Simulation summary

Calculations on LiMgHf2B5 (R3m, rhombohedral) with DFT (r2SCAN) yield a ΔEf of -0.75 eV atom⁻¹.

Calculations on amorphous Ge0.39Se0.244S0.366 with r2SCAN+D3 (remark: a learned potential made the glass) yield a ΔE_form of -0.234 eV atom⁻¹.

With hybrid DFT (HSE06), we obtain for Ag4S2F (Cmcm, orthorhombic) a theoretical band gap Eg of 0.00 eV.

Calculations on MgGeIn2Ga2O8 (Cm, monoclinic) with GAM (remark: doubtful: it includes the strain energy of another functional's geometry) yield a ΔEf of -1.44 eV atom⁻¹.